Simulation summary

1. CuMnVS4 (copper manganese vanadium sulfide) [#74]: r²SCAN Cu phonon band center 145 cm-1, Mn phonon band center 207 cm-1, V phonon band center 188 cm-1, S phonon band center 259 cm-1
2. Ca2OsH6 [Fm-3m]: r²SCAN Ca phonon band center 191 cm-1, Os phonon band center 136 cm-1, H phonon band center 1103 cm-1